With r2SCAN with spin-orbit coupling in second variation, we obtain for I6RaTc (R-3m) an orbital moment of the most magnetic atom in r2SCAN of 0.084 μB. With r2SCAN with spin-orbit coupling in second variation, we obtain for OsSBr9 (R3) an orbital moment of the most magnetic atom in r2SCAN of 0.015 μB. Calculations on half-Heusler MnNiSb with r2SCAN with spin-orbit coupling in second variation yield an orbital moment of the most magnetic atom in r2SCAN of 0.017 μB. Calculations on Ca2ClF6Fe (P4/mmm) with r2SCAN with spin-orbit coupling in second variation yield an orbital moment of the most magnetic atom in r2SCAN of 0.018 μB. With r2SCAN with spin-orbit coupling in second variation, we obtain for As2MnRb2 (Ibam) an orbital moment of the most magnetic atom in r2SCAN of 0.017 μB.